DFT results

Formula	Space group	Theory	Remark	Highest-frequency Γ mode without LO–TO splitting [1/cm]
cubic Sn1 U1	Pm-3m, no. 221	rVV10	without LO-TO splitting	122
PbTaNO2	P4/mmm	GGA-PBEsol	without LO-TO splitting	577
tetragonal Ag1 Cu1 Se4 Si1 Zn1	I-4, no. 82	r²SCAN	without LO-TO splitting	399
monoclinic Cu1 Pd4 Se1	C2/m, no. 12	MACE-MPA-0 (machine-learned potential)	without LO-TO splitting	178